DFT results

crystal; space group; case; method; local magnetic moment of the topmost V atoms [Bohr magnetons]; local magnetic moment of the topmost W atoms [Bohr magnetons]
AlVW2O8; No. 13; (010) surface, outermost layer 4 O, subsurface AlV; r²SCAN+U; 1.58; 0.38